Calculated properties

Compound  Space group  Method  Spontaneous polarization [μC/cm2]  Upper bound on the polarization switching barrier [meV per atom]  Upper bound on the polar well depth [meV per atom]  Ideal polarisation reversal field (upper limit) [MV/cm]  Energy difference ΔE (non-polar reference minus polar structure) [meV per atom]
aluminum selenide  Cc  r²SCAN  56.0  116  20.8  49.3  20.8
SrBi2ZrO6  R3  r²SCAN  108  189  17.6  67.4  17.6
indium(III) telluride  Cc  r2SCAN+rVV10  46.9  116  14.3  45.5  14.3
InAlN2  Pmc21  r²SCAN  122  225  225  41.8  225